r²SCAN-L gives intermetallic ZrVAg (space group P4/nmm, No. 129) a unit cell volume of 108.2 Å³ and a number of atoms in the cell of 6.
HSE06 predicts that ordered Mg0.5Hg0.25Zn0.25S (space group P3m1, No. 156) has a unit cell volume (8 atoms) of 182.3 Å³.
PBEsol predicts that intermetallic Ru3PdAl4 (space group Im-3m, No. 229) has a unit cell volume of 212.7 Å³ and a number of atoms in the cell of 16.
PET-OMAD-S (machine-learned potential) gives intermetallic Ag8Al (space group I4/mmm, No. 139) a unit cell volume (Z = 2) of 295.7 Å³.